First-principles data

r2SCAN gives tetragonal Zr<sub>3</sub>TiAu<sub>4</sub> (space group P4mm) an interband contribution to ε<sub>2</sub> at 3 eV of 15 and an interband contribution to ε<sub>2</sub> at 5 eV of 9.0.